Computed values

Q: What does r2SCAN+rVV10 with HSE06 band edges give for the Sc2O3 (110) (bixbyite type)/W (110) interface?
A: The electron barrier is 1.70 eV.

Q: What does r2SCAN with hybrid band edges give for amorphous Sr0.6Ti0.4O1.02N0.25 on 4H-SiC (remark: a learned potential made the glass; this method failed a lab check: barrier for electrons)?
A: The electron barrier is 0.234 eV.

Task: estimate the r2SCAN+rVV10 with HSE06 band edges result for tetragonal LaCuOSe (102) contacted by rock-salt HoAs (100) (remark: this method failed a lab check: a barrier's change between two metals on one substrate; 4f levels left out).
Answer: electron barrier 1.61 eV and hole barrier 1.02 eV

Task: estimate the r2SCAN with hybrid band edges result for the amorphous ScYO3–GaN interface (remark: a learned potential made the glass; this method failed a lab check: barrier for electrons).
Answer: electron barrier 1.488 eV

Q: What does r2SCAN+rVV10 with HSE06 band edges give for cubic SrTe (100) contacted by hexagonal Ti (0001) (remark: this method failed a lab check: a barrier's change between two metals on one substrate)?
A: The electron barrier is 0.280 eV and the hole barrier is 1.92 eV.

Task: estimate the r2SCAN+rVV10 with HSE06 band edges result for tetragonal Ba2OTe (001) contacted by hexagonal Re (0001) (remark: this method failed a lab check: a barrier's change between two metals on one substrate).
Answer: electron barrier 0.02 eV and hole barrier 2.40 eV

Task: estimate the r2SCAN with hybrid band edges result for amorphous Mg1O0.73N0.18 on monolayer WSe2 (remark: a learned potential made the glass; this method failed its lab check).
Answer: electron barrier 1.751 eV and hole barrier 0.305 eV

Task: estimate the r2SCAN with HSE06 band edges result for Ta5Si3 deposited on Si (001), with interfacial Pd (remark: this method failed its lab check).
Answer: electron barrier 0.56 eV and hole barrier 0.56 eV

Q: What does r2SCAN with HSE06 band edges give for ScGa on Ga2AsSb(001) (remark: this method failed its lab check)?
A: The electron barrier is -0.07 eV and the hole barrier is 0.48 eV.

Q: What does r2SCAN with HSE06 band edges give for Ti3Sb deposited on 4H-SiC (000-1) (remark: this method failed its lab check)?
A: The electron barrier is 0.91 eV and the hole barrier is 2.23 eV.

Q: What does r2SCAN+rVV10 with HSE06 band edges give for P63/m Nb3Se4(10-10) on Fm-3m CaF2(111) (remark: this method failed a lab check: a barrier's change between two metals on one substrate)?
A: The electron barrier is 2.49 eV and the hole barrier is 7.00 eV.

Task: estimate the r2SCAN+rVV10 with HSE06 band edges result for h-YInO3 (11-20) contacted by hexagonal Mg (0001) (remark: this method failed a lab check: a barrier's change between two metals on one substrate).
Answer: electron barrier -0.0429 eV and hole barrier 3.62 eV

Task: estimate the r2SCAN with HSE06 band edges result for EuSi2 on SiGe(110).
Answer: electron barrier 0.92 eV and hole barrier 0.11 eV

Task: estimate the r2SCAN with HSE06 band edges result for Ti2Ga deposited on Ge (001) (remark: this method failed its lab check).
Answer: electron barrier 0.44 eV and hole barrier 0.21 eV

Q: What does r2SCAN+rVV10 with HSE06 band edges give for Fd-3m LiGa(110) on F-43m CdSe(110), fit 2 (remark: this method failed a lab check: a barrier's change between two metals on one substrate)?
A: The electron barrier is -0.414 eV and the hole barrier is 1.80 eV.

Task: estimate the r2SCAN+rVV10 with HSE06 band edges result for the HfN (100)–1L ZrNCl interface (remark: this method failed a lab check: a barrier's change between two contacts, against spectra).
Answer: electron barrier -0.229 eV and hole barrier 3.11 eV

Task: estimate the r2SCAN+rVV10 with HSE06 band edges result for monoclinic As2S3 (010) contacted by hexagonal NbSi2 (0001) (remark: this method failed a lab check: a barrier's change between two metals on one substrate).
Answer: electron barrier 1.45 eV and hole barrier 1.26 eV

Task: estimate the r2SCAN with HSE06 band edges result for TiSb deposited on GaP (001) (remark: this method failed its lab check).
Answer: electron barrier 0.99 eV and hole barrier 1.24 eV

Task: estimate the r2SCAN with HSE06 band edges result for In deposited on Si (111) (remark: this method failed a lab check: a barrier's change between two contacts on one III–V crystal; this method failed a lab check: a barrier's change between two nitrides or other such compounds on Si or Ge).
Answer: electron barrier 0.73 eV and hole barrier 0.38 eV
Experimentally, In on Si has a Schottky barrier for electrons of 0.66 eV (n-type Si, electrochemically deposited polycrystalline metal, I-V).

Q: What does r2SCAN+rVV10 with HSE06 band edges give for the V (100)–1L antimonene interface (remark: the sheet didn't stay whole; this method failed a lab check: a barrier's change between two contacts, against spectra)?
A: The electron barrier is 1.168 eV and the hole barrier is 0.302 eV.

Q: What does r2SCAN+rVV10 with HSE06 band edges give for Cmmm Ta5B6(111) on P63/mmc LaSeF(10-10) (remark: this method failed a lab check: a barrier's change between two metals on one substrate)?
A: The electron barrier is 0.60 eV and the hole barrier is 1.85 eV.

Task: estimate the r2SCAN with HSE06 band edges result for CuGa2 deposited on AlN (000-1) (remark: this method failed its lab check).
Answer: electron barrier 1.82 eV and hole barrier 3.79 eV

Q: What does r2SCAN+rVV10 with HSE06 band edges give for rhombohedral Al2O3 (11-23) contacted by tetragonal Pd4S (001) (remark: this method failed a lab check: a barrier's change between two metals on one substrate)?
A: The electron barrier is 5.04 eV and the hole barrier is 3.16 eV.

Task: estimate the r2SCAN+rVV10 with HSE06 band edges result for orthorhombic Sr2In2O5 (100) contacted by cubic ScAl3 (110) (remark: this method failed a lab check: a barrier's change between two metals on one substrate).
Answer: electron barrier 0.339 eV and hole barrier 1.96 eV